{"formula": "monoclinic RbCsGeSeS₂", "sg": "C2/m, #12", "xc": "r2SCAN+rVV10", "m_h* (∥ b) [m0]": 0.86, "hole effective mass m_h* at 10° from the (001) normal [m0]": 2.5, "hole effective mass at 10° from the a axis [m0]": 4.8}
{"formula": "monoclinic C₈H₁₄", "sg": "P2₁/c, #14", "xc": "r2SCAN+rVV10", "a-axis hole effective mass [m0]": 1.8, "m_h* (∥ b) [m0]": 2.8}